Simulation summary

double perovskite LiPr2OsO6 / r2SCAN / K0 117 GPa
NbV2C2 in R-3m / r2SCAN / K0 243 GPa
Ti2Ni2GeSi in R3m / SevenNet-l3i5 (machine-learned potential) / K0 176 GPa
Hg7Se6Te in R3m / PBEsol / K0 50 GPa
Ti3C2As in P6_3/mmc / r2SCAN / K0 203 GPa
CuZnO2 in C2/m / r2SCAN / K0 161 GPa
ahrensite (iron orthosilicate) / r²SCAN+U / K0 200 GPa; vs expt.: bulk modulus = 192 GPa (spinel)
InGaB2N4 in I-42m / PBEsol / K0 239 GPa
Hf2CuZn3 in Pmm2 / r2SCAN / K0 126 GPa
NdP3O9·3H2O in P-6 / r2SCAN / K0 45 GPa
PbHgZn2Te2Se2 in P1 / MACE-MPA-0 (machine-learned potential) / K0 25 GPa
Sr3Cu2In3 in C2/m / r2SCAN / K0 36 GPa
Ca2ScRh4Sb3 in P-4m2 / r2SCAN / K0 110 GPa
CaY2SnN in P4/mmm / r2SCAN / K0 84 GPa
NiNb3S6 in P6_322 / r2SCAN / K0 88 GPa
Ag6Si in P4/mmm / PBEsol / K0 111 GPa
Nd2MgIr2 in P4/mbm / r2SCAN / K0 93 GPa
Cs2SCl4Br2 in I4/mmm / PET-OMat-S+D3(BJ) (machine-learned potential) / K0 14 GPa
MnAu3 in P6_3/mmc / r2SCAN / K0 138 GPa
FeCo2C in P-3m1 / r2SCAN / K0 207 GPa
Hf2WB2 in P4/mbm / PBEsol / K0 229 GPa
Pd5Sn in C2/m / r2SCAN / K0 174 GPa
HfZrAg in I4mm / PBEsol / K0 119 GPa
SrLaAuSe2S in Cmcm / r²SCAN+rVV10 / K0 55 GPa
Mg3Ti2 in R-3m / SevenNet-l3i5 (machine-learned potential) / K0 55 GPa
BaPb5ZrO8 in Immm / MACE-MPA-0 (machine-learned potential) / K0 82 GPa
C2H10Ga2Ge4N2O12 in P-1 / r²SCAN+rVV10 / K0 45 GPa
ZrTaSi in Fmmm / PBEsol / K0 176 GPa
V4MnCo3 in Im-3m / r2SCAN / K0 212 GPa
AgHg2GaSe4 in I-42m / PBEsol / K0 56 GPa
BaTiN2 in P4/nmm / r²SCAN+rVV10 / K0 117 GPa
CaAlF6 in Fm-3m / r2SCAN / K0 62 GPa